Simulation summary

Y$_{2}$GeTe$_{4}$ (Cm, monoclinic) was studied in r²SCAN+rVV10, where its cell volume V (Z = 18) equals 4091 Å³ and its volume per atom equals 32.47 Å³.
ScB$_{3}$N$_{4}$ (Pm, monoclinic) was studied in SCAN+rVV10, where its volume of the conventional unit cell equals 64.94 Å³ and its number of atoms in the cell equals 8.
Within PBE+D3(BJ), HfTaSe$_{4}$ (P2/m, monoclinic) is found to have a cell volume V (6 atoms) of 134.5 Å³ and a volume per atom of 22.41 Å³.
Within vdW-DF3-opt1, Cd3Hg3S2Se4 (P3m1) is found to have a cell volume (Z = 1) of 329.1 Å³ and a volume per atom of 27.43 Å³.